Calculated properties

r²SCAN+U+rVV10 gives trigonal ThMnI6 (space group P-31m) a cell volume of 337.8 Å³ and a number of formula units Z of 1.